First-principles data

CdHgSSe (R3m) / DFT-r2SCAN / unit-cell volume (hexagonal axes): 330.2 Å³ / number of formula units Z: 3
HfSiO4 (F-43m) / DFT-PBE / unit cell volume: 560.4 Å³ / number of atoms in the cell: 24 / volume per atom: 23.35 Å³
La3CuO2S3 (Pnma) / DFT-PBEsol / conventional cell volume (Z = 4): 668.9 Å³ / volume per atom: 18.58 Å³
Na5Zr2F13 (C2/m) / DFT-r2SCAN / cell volume V: 528.4 Å³ / number of formula units Z: 2 / volume per atom: 13.21 Å³
Ba4SeTe3 (Cmmm) / DFT-r2SCAN / unit cell volume: 674.9 Å³ / number of formula units Z: 2
MgNiIr4Ga2 (P4/mmm) / DFT-r2SCAN / unit cell volume (8 atoms): 109.0 Å³
Zr3Pt2Ni (P21/m) / MACE-MPA-0 (machine-learned potential) / unit-cell volume (Z = 2): 223.1 Å³
Pt2HfIn (Fm-3m) / DFT-r2SCAN / unit cell volume (16 atoms): 285.1 Å³ / volume per atom: 17.82 Å³
CoF2 (P42/mnm) / DFT-PBE / unit cell volume (Z = 2): 72.21 Å³ / volume per atom: 12.03 Å³
Ti6RuCu5 (Cmm2) / DFT-r2SCAN / volume of the unit cell (Z = 2): 342.0 Å³
ScMnRuSi2 (I-4m2) / PET-OMat-S (machine-learned potential) / cell volume (10 atoms): 154.3 Å³ / volume per atom: 15.43 Å³
Ag2MoO2F4 (C2/m) / r2SCAN+rVV10 / volume of the conventional unit cell: 236.7 Å³ / number of formula units Z: 2
Hg4ZnSe4Te (Imm2) / Stillinger-Weber (force field) / volume of the conventional unit cell: 562.1 Å³ / number of formula units Z: 2 / volume per atom: 28.11 Å³
PdAg (Fd-3m) / DFT-PBEsol / unit cell volume (Z = 16): 494.8 Å³
PdPtS2 (C2/m) / PBE+D3(BJ) / cell volume V (16 atoms): 273.3 Å³ / volume per atom: 17.08 Å³
CdBiS2Br (C2/m) / DFT-r2SCAN / unit cell volume: 508.4 Å³ / number of atoms in the cell: 20 / volume per atom: 25.42 Å³
TaCr3Al2C2 (P3m1) / DFT-HSE06 / volume of the unit cell (Z = 1): 92.87 Å³
Ge2Sb2S5 (Cm) / PET-OMAD-S (machine-learned potential) / unit-cell volume (Z = 2): 404.5 Å³
HfTi2O (Cmmm) / DFT-r2SCAN / cell volume (Z = 2): 116.0 Å³
ordered Zr0.5Hf0.5C (P4/mmm) / PET-OMAD-S (machine-learned potential) / unit cell volume (4 atoms): 49.95 Å³
NaLaAu2Ge2 (P-3m1) / DFT-PBE / cell volume (6 atoms): 129.8 Å³ / volume per atom: 21.64 Å³
Hf3Ta2Si6S (Pmmn) / DFT-r2SCAN / cell volume: 383.3 Å³ / number of atoms in the cell: 24
Na4Fe3SbO8 (P43212) / r2SCAN+U / cell volume V (64 atoms): 709.8 Å³ / volume per atom: 11.09 Å³
Ga5Si (P-1) / DFT-r2SCAN / conventional cell volume (Z = 10): 1178 Å³
TaMo3 (P4/mmm) / DFT-r2SCAN / unit cell volume: 64.82 Å³ / number of atoms in the cell: 4
lithiophilite (LiMnPO4) / revPBE+D3 (remark: D3 may have made this false) / unit cell volume (Z = 4): 297.9 Å³
ScSbSTe2 (R3m) / DFT (LDA) / unit cell volume (hexagonal axes): 391.9 Å³ / number of atoms in the cell: 15
YNi4Sn6 (I-42m) / DFT-r2SCAN / cell volume: 426.6 Å³ / number of atoms in the cell: 22
HfV3O8 (P-4m2) / CHGNet 0.3.0 (machine-learned potential) / unit cell volume (12 atoms): 146.3 Å³ / volume per atom: 12.19 Å³
SrZnAs2 (P21/m) / r2SCAN+rVV10 / conventional cell volume: 181.9 Å³ / number of formula units Z: 2
Mg2ZnSb2 (P3m1) / PET-MAD-S 1.6 (machine-learned potential) / cell volume (5 atoms): 123.5 Å³
CdZn3Ge4N8 (P1) / r2SCAN+rVV10 / conventional cell volume (16 atoms): 187.2 Å³ / volume per atom: 11.70 Å³